First-principles data

* CuLiS$_{4}$ in P2$_{1}$/c, no. 14: r²SCAN volume of the conventional unit cell 202.2 Å³, number of atoms in the cell 12
* CO$_{2}$ in P6$_{4}$22, no. 181: SevenNet-l3i5 (machine-learned potential) volume of the unit cell 75.31 Å³, number of formula units Z 3
* CaGa2SiP4 in I-42m: OFR2 unit cell volume (Z = 2) 349.0 Å³
* K2Se3 in Cmc21: r²SCAN volume of the unit cell 619.4 Å³, number of formula units Z 4
* O$_{2}$PbTh$_{2}$ in I4/mmm, no. 139: r²SCAN cell volume 211.1 Å³, number of formula units Z 2
* Au$_{5}$Cu in P$\bar{6}$2m, no. 189: r²SCAN+SOC unit cell volume 99.18 Å³, number of atoms in the cell 6
* Ag$_{2}$CaNi$_{2}$Si$_{4}$Sr in C222, no. 21: r²SCAN volume of the conventional unit cell 352.6 Å³, number of formula units Z 2
* Ge$_{4}$NbTa in F222, no. 22: GGA-PBEsol unit cell volume (24 atoms) 382.5 Å³
* BeCd3Te2Se2 in Cmm2: r²SCAN-L volume of the unit cell (Z = 2) 458.3 Å³
* GaO in Immm, no. 71: DFT-LDA volume of the conventional unit cell (Z = 4) 104.4 Å³, volume per atom 13.05 Å³
* GaIn$_{6}$Sb$_{7}$ in R3m, no. 160: r²SCAN unit cell volume (hexagonal axes, Z = 3) 1442 Å³, volume per atom 34.33 Å³
* AsHSi in R3, no. 146: r²SCAN unit cell volume (hexagonal axes, Z = 12) 670.0 Å³
* Fe$_{4}$GaIn$_{3}$Ir$_{8}$ in Pm$\bar{3}$m, no. 221: MACE-MPA-0 (machine-learned potential) conventional cell volume 243.5 Å³, number of formula units Z 1
* FNO$_{2}$Zn$_{4}$ in P2$_{1}$/m, no. 11: r²SCAN unit-cell volume (Z = 2) 210.6 Å³
* CsHgNaTe$_{2}$ in I$\bar{4}$m2, no. 119: HSE volume of the unit cell (Z = 2) 368.6 Å³, volume per atom 36.86 Å³
* Ta6CN2 in P-31m: r²SCAN volume of the unit cell 121.4 Å³, number of atoms in the cell 9, volume per atom 13.49 Å³
* B1 AgCl: PET-MAD-S 1.6 (machine-learned potential) volume of the conventional unit cell (8 atoms) 171.6 Å³
* DyLiSe$_{2}$ in R$\bar{3}$m, no. 166: PET-OMat-S (machine-learned potential) unit-cell volume (hexagonal axes) 279.3 Å³, number of formula units Z 3
* Eu$_{2}$NO$_{3}$P in P2$_{1}$/m, no. 11: r²SCAN+rVV10 cell volume V 192.5 Å³, number of formula units Z 2
* TiSnPtSe6 in P312: DFT-LDA (remark: doubtful: it relaxed to a cell whose proportions differ from the given one's by over 8%) volume of the unit cell 198.2 Å³, number of formula units Z 1
* Cu$_{2}$La$_{3}$ in P4/mbm, no. 127: r²SCAN volume of the unit cell 269.0 Å³, number of atoms in the cell 10, volume per atom 26.90 Å³
* CoISe in Pmmn, no. 59: r²SCAN+rVV10 unit cell volume (6 atoms) 143.6 Å³
* Ga$_{2}$InSrZn in Imm2, no. 44: r²SCAN unit cell volume (10 atoms) 221.8 Å³, volume per atom 22.18 Å³
* Hf$_{5}$Rh$_{4}$Zn in P4/mmm, no. 123: MACE-MPA-0 (machine-learned potential) unit-cell volume 176.3 Å³, number of atoms in the cell 10, volume per atom 17.63 Å³